When Sn3GeO8 [P3m1] is calculated with PBE, the conventional cell volume is 327.1 Å³ and the number of formula units Z is 1. When beta′-MoO3 [P21/c] is calculated with LDA, the conventional cell volume is 394.3 Å³ and the number of atoms in the cell is 32. When ScRu2CP [Cmcm] is calculated with r²SCAN, the conventional cell volume is 275.7 Å³, the number of atoms in the cell is 20 and the volume per atom is 13.79 Å³. We ran revTPSS on Cu3Au-type Ni3Mn and found that its conventional cell volume is 43.29 Å³, its number of atoms in the cell is 4 and its volume per atom is 10.82 Å³. We ran MACE-MPA-0 (machine-learned potential) on Hf5VAg4 [Cmmm] and found that its conventional cell volume (Z = 2) is 385.3 Å³. We ran PET-OMat-S (machine-learned potential) on Cs4ZnAs2 [R-3m] and found that its conventional cell volume (hexagonal axes, Z = 3) is 996.2 Å³. We ran SevenNet-0 (machine-learned potential) on Be3HgSe4 [P-43m] and found that its conventional cell volume (Z = 1) is 164.2 Å³. When Ta5As4 [I4/m] is calculated with r²SCAN, the conventional cell volume (18 atoms) is 333.4 Å³. We ran PET-OMat-S (machine-learned potential) on NaBi2 [Fd-3m] and found that its conventional cell volume is 831.9 Å³ and its number of formula units Z is 8. When Li2LaNdO4 [I-4m2] is calculated with MACE-MPA-0 (machine-learned potential), the conventional cell volume (16 atoms) is 248.2 Å³ and the volume per atom is 15.51 Å³. When PoO(SeO3) [Ima2] is calculated with r²SCAN, the conventional cell volume (Z = 4) is 375.4 Å³. When scheelite-type BiAsO4 is calculated with PBE0, the conventional cell volume (Z = 4) is 302.6 Å³. We ran PBE on TaTi3Si4 [Pmmm] and found that its conventional cell volume is 119.8 Å³ and its number of formula units Z is 1. When ScHfC2N5 [Cmcm] is calculated with r2SCAN+rVV10, the conventional cell volume (Z = 4) is 382.0 Å³ and the volume per atom is 10.61 Å³. When BiNbO4 [P-1] is calculated with PBEsol, the conventional cell volume (Z = 4) is 323.5 Å³ and the volume per atom is 13.48 Å³. We ran SevenNet-l3i5 (machine-learned potential) on Li4Ti2SiGeO10 [P-4m2] and found that its conventional cell volume is 195.0 Å³ and its number of atoms in the cell is 18.